GaAl2N3 (P4/nmm), -2.4% biaxial strain in the (110) plane; DFT (r2SCAN); lowest optical phonon at the zone centre (negative if imaginary) 153.0 cm⁻¹; mean lattice thermal conductivity at 300 K 26.47 W/(m K); lattice thermal conductivity across the c axis at 300 K 29.74 W/(m K); lattice thermal conductivity along the c axis at 300 K 19.93 W/(m K); mean lattice thermal conductivity at 300 K with a single isotope of each element 26.64 W/(m K)
T′-La2CuO4 (I4/mmm), -1.5% biaxial strain in the (100) plane; DFT (r2SCAN); lowest optical phonon at the zone centre (negative if imaginary) 128.4 cm⁻¹
Nb6MnMg (Pm-3); PET-OMat-S (machine-learned potential); lowest optical phonon at the zone centre (negative if imaginary) 73.07 cm⁻¹
Sr2ZrAlO6 (Fm-3m); DFT (PBEsol); lowest optical phonon at the zone centre (negative if imaginary) 42.75 cm⁻¹; electron-phonon coupling constant λ 0.153; electrons' mean free path at 300 K 6.607 nm